Simulation summary

compound & symmetry & functional & result \\
\hline
Ga2AlAsS3 & Cm & r²SCAN & volume of the conventional unit cell (Z = 2) 314.6 Å³ \\
monoclinic GaTe & - & rev-vdW-DF2 & cell volume V 729.3 Å³; number of formula units Z 12 \\
AlGaF$_{6}$ & R-3 & GGA-PBE & unit cell volume (hexagonal axes) 291.0 Å³; number of atoms in the cell 24 \\
Zr$_{6}$CSb & R-3 & r²SCAN+rVV10 & cell volume V (hexagonal axes, 24 atoms) 500.6 Å³ \\
Ba$_{2}$ZrSnO$_{6}$ & P4/mmm & GGA-PBEsol & volume of the unit cell (Z = 1) 142.9 Å³ \\
SrYCuSe$_{3}$ & Cmcm & GGA-PBEsol & conventional cell volume (24 atoms) 563.5 Å³; volume per atom 23.48 Å³ \\
CuAu-I-type Ga$_{2}$SbAs & - & r²SCAN+D4 & conventional cell volume 101.6 Å³; number of atoms in the cell 4; volume per atom 25.40 Å³ \\
Zr2CN & R-3m & GGA-PBEsol & volume of the unit cell (hexagonal axes) 295.4 Å³; number of formula units Z 6 \\
Pb4Sn3S2Te5 & Cm & MACE-MPA-0 (machine-learned potential) & volume of the unit cell 902.9 Å³; number of formula units Z 2; volume per atom 32.25 Å³ \\
Pd$_{5}$InS & P4/mmm & r²SCAN & cell volume V (Z = 1) 110.6 Å³ \\
Nb$_{3}$NiB$_{3}$ & Cmcm & GGA-PBE & unit-cell volume (Z = 4) 316.4 Å³ \\
MgRuRhSb & F-43m & r²SCAN & volume of the unit cell 246.1 Å³; number of atoms in the cell 16 \\
Fe$_{5}$Pt$_{4}$Au & P4/nmm & r²SCAN & volume of the unit cell 282.8 Å³; number of atoms in the cell 20 \\
InGaO$_{3}$ & P6$_{1}$ & MACE-MPA-0 (machine-learned potential) & unit cell volume (Z = 6) 498.0 Å³; volume per atom 16.60 Å³ \\
MgBe3Te4 & I-42m & r²SCAN & unit-cell volume 403.2 Å³; number of formula units Z 2 \\
BaSc$_{2}$TiReRuGe & P4/nmm & r²SCAN & cell volume V 297.1 Å³; number of atoms in the cell 14 \\
Li$_{2}$Mg$_{4}$CoAu & R-3m & r²SCAN & cell volume V (hexagonal axes) 396.2 Å³; number of formula units Z 3 \\
La$_{4}$CdNiO$_{4}$ & Cmmm & r²SCAN & unit cell volume 435.6 Å³; number of formula units Z 2; volume per atom 21.78 Å³ \\
Mg$_{3}$RhAl$_{3}$Si$_{2}$ & P-62m & PET-OMat-S (machine-learned potential) & unit cell volume (Z = 1) 154.9 Å³ \\
SnBiSe3 & R-3 & rev-vdW-DF2 & unit-cell volume (hexagonal axes, 30 atoms) 881.6 Å³ \\
HfV$_{5}$Cr$_{2}$ & I4/mmm & HSE & cell volume V (Z = 2) 216.3 Å³ \\
VPd2Pt & P4/mmm & HSE & cell volume 58.74 Å³; number of formula units Z 1 \\
TaCoSi & F-43m & mBEEF & volume of the conventional unit cell 170.8 Å³; number of formula units Z 4 \\
HfNb$_{2}$B$_{4}$ & Immm & OFR2 & conventional cell volume (14 atoms) 149.3 Å³; volume per atom 10.66 Å³ \\